Computed values

crystal & space group & case & method & remark & formation energy [eV/atom] \\
\hline
MgPtF6 & R-3 & - & r²SCAN & - & -2.42 \\
BaSrMg$_4$Cu$_2$In$_2$ & P4mm, #99 & periodic 2/2 multilayer & vdW-DF2 & doubtful: it includes the strain energy of another functional's geometry & -0.22 \\
W$_2$ZrTiN$_4$ & P3m1, #156 & - & vdW-DF3-opt2 & - & -1.03 \\
PdCu$_6$ & R$\bar{3}$m, #166 & - & r²SCAN & - & -0.01 \\